monoclinic ordered Ga0.5Al0.5P0.75Sb0.25 (No. 5), at 3 GPa / HSE06 / longest Sb–X distance (X = first-shell neighbor): 2.578 Å / ΔV/V0: -3.484 %